First-principles data

Rb3PbCu2F9 in P-3m1, no. 164 by HSE06 => theoretical minimum vertical gap between the valence and conduction bands 2.61 eV
YAlIrO6 in P-31c by HSE06 => theoretical minimum vertical gap between the valence and conduction bands 1.95 eV
monticellite (CaMgSiO4) in Pnma by r2SCAN => theoretical minimum vertical gap between the valence and conduction bands 5.46 eV
6-manganese tetraphosphide by HSE06 => theoretical minimum vertical gap between the valence and conduction bands 1.71 eV, theoretical E_g^SOC 1.63 eV [measured: band gap = 0.54 eV (triclinic 6-layer (6L), single crystal, 300 to 420 K, thermal gap, twice the resistivity activation energy, resistivity vs temperature)]